r2SCAN gives Cu3V4S8 in Cm a net magnetization of 0.47 Bohr magnetons per atom.
r²SCAN and r²SCAN+rVV10 gives Mg3BiSb in #156 (remark: signs depend on the cell's orientation) an ionic contribution to the clamped EO tensor element r33 of -0.12 pm/V, an ionic contribution to the clamped EO tensor element r51 of -0.34 pm/V, an ionic contribution to the clamped EO tensor element r13 of -0.06 pm/V and an ionic contribution to the clamped EO tensor element r22 of -0.03 pm/V.
r2SCAN gives Y7Al in #225 a Vzz(Al) of 0.00 ×10²¹ V/m².
r2SCAN predicts that BaSrCu4Si2 in #187 has an interband part of Im ε(ω) at a photon energy of 3 eV of 6.4 and an interband part of Im ε(ω) at a photon energy of 5 eV of 5.2.
r2SCAN predicts that Sc4Pt2ZnGa in #166 has a Sc–Pt nearest-neighbor distance of 2.84 Å, a Sc–Zn nearest-neighbor distance of 2.86 Å and a Sc–Ga nearest-neighbor distance of 2.87 Å.
r2SCAN predicts that K2CaCeO4 in #10 has a splitting of the top two valence bands of 0.29 eV.
r²SCAN+rVV10 predicts that Cs3AlSb2 in #72 has a formation energy relative to the convex hull of 17 meV atom⁻¹, a crystal binding energy relative to isolated atoms of 2.54 eV/atom, a ρ of 4.23 g cm⁻³ and a formation energy with SOC of -0.593 eV/atom.
r2SCAN predicts that Ti2CoCu in P4/mmm has a R(450 nm) of 50 %, a R(550 nm) of 46 %, a R(633 nm) of 45 % and a R(650 nm) of 45 %.
r2SCAN gives MnIr in Pmma (remark: not the ground state; doubtful; without LO-TO splitting) an ω_max(Γ) of 274 cm-1.
r2SCAN gives Ti2GaN in #160 an ε′(633 nm) of 4.1 and an imaginary permittivity ε″ at 633 nm of 18.
r²SCAN with HSE06 band edges predicts that the V_Cd defect in MgCd2S3 in #44 (remark: further charges may be stable) has a ZPL position for electron capture by a center of charge +2 of 1.61 eV, a lattice reorganization energy λ (e⁻ capture, initial q = +2) of 1.21 eV, an average phonon energy for electron capture in charge state +2 of 28 meV, a Huang–Rhys factor (lower bound) for electron capture in the +2 charge state of 43.8 and a classical energy barrier to non-radiative electron capture by the defect in charge state +2 of 0.03 eV.
r2SCAN predicts that MgNbNi6 in #123 has an electron occupation of the 4d subshell per niobium atom of 4.4, a mean energy of the filled niobium 4d states measured from the Fermi level of -3.42 eV, an electron occupation of the 3d subshell per nickel atom of 8.9 and a mean energy of the filled nickel 3d states measured from the Fermi level of -1.93 eV.
r²SCAN+U gives stibivanite-2M (VSb2O5) a B0 of 28 GPa.
rVV10 predicts that Sb2Se2Te in #166 (uniaxial strain ∥ [11-20]: -2%) has a lowest zone-center optical phonon frequency (negative if imaginary) of 39.84 cm-1.
r²SCAN+rVV10 and r²SCAN gives α-Pb3O2(SO4) a Froehlich coupling parameter of the electron polaron of 4.18, a polaron binding energy E_pol (electron) of 164 meV, an electron polaron effective mass of 3.8 m0, a hole Fröhlich coupling constant of 6.73 and an effective longitudinal optical phonon frequency of 37 meV.
r2SCAN gives Sm2O3 in C2/m a splitting of the top two valence bands of 0.00 eV.
r²SCAN+rVV10 predicts that C32H22F10N2O6 in #2 has an electron effective mass at 27° from [110] of 13 m0 and an electron effective mass at 6° from [10−1] of 33 m0.
rVV10 gives an isolated sheet of HfTi2Se6 in #162 (1L) an energy of cleavage of 0.42 J m⁻².
PBEsol predicts that Li2SrSe2 in #164 has a low-frequency dielectric constant of 9.4.
r²SCAN+rVV10 with HSE06 band edges predicts that Li on Cd's site in Mg3CdTe4 in P-43m (in the growth that favours it most) (remark: further charges may be stable) has a formation energy for EF in the middle of the band gap of 0.23 eV.
HSE06 predicts that CaCdLaAg in #99 has a B0 of 37 GPa.
HSE06 predicts that Rb3SmCl6 in #14 (remark: 4f levels left out) has a computed smallest direct band-gap energy Eg,dir of 6.79 eV.
r²SCAN+U predicts that CaCoF5 in #12 has an elastic constant C44 of 28.9 GPa, an elastic constant C55 of 77.1 GPa, an elastic constant C66 of 22.7 GPa, an elastic constant C15 of 22.9 GPa, an elastic constant C25 of -26.6 GPa and an elastic constant C35 of 5.7 GPa.
r²SCAN+rVV10 gives Ca3Sn4Te8 in #12 a Drude plasma frequency of 1.77 eV, a root mean square (RMS) electron velocity on the Fermi surface of 4.33 ×10⁵ m/s, a bulk resistivity × electron mean free path of 72.5 ×10⁻¹⁶ Ω m², a lowest Drude plasma frequency of 1.54 eV, an ωp,max of 1.99 eV and a product of bulk resistivity and mean free path (ρ0λ) along the optimal axis of 59.0 ×10⁻¹⁶ Ω m².
r²SCAN+rVV10 predicts that the V_Fe× defect in CaLaFe2O6 in #155 (calculated in a cell of 40 atoms) has a total spin magnetic moment of the cell of 27.66 Bohr magnetons and a maximum spin magnetic moment on a single atom of 3.637 Bohr magnetons.
PBE0@PBE gives layered hexagonal MgMoN2 (+3% biaxial strain parallel to (0001)) a computed minimum direct energy gap of 2.824 eV.
Stillinger-Weber (force field) gives Hg4ZnSeTe4 in #160 (uniaxial strain ∥ [0001]: +1%) a V/N of 31.5 Å³/atom.
r²SCAN with HSE06 band edges gives the hafnium silicate–yttrium interface (remark: a learned potential made the glass; doubtful) a Schottky barrier to the valence band of 5.11 eV.
r2SCAN predicts that BeO in #87 has an electron eff. mass (ab plane) of 0.58 m0 and a c-axis electron effective mass of 0.76 m0.
HISS gives SnSi4O9 in #5 (remark: doubtful) an average electron effective mass of 1.30 m0.
r2SCAN gives MgNi4P3 in #123 an E_f of -0.58 eV/atom.
PBEsol predicts that LiCo6P4 in P-6m2 has an E_f of -0.75 eV/atom.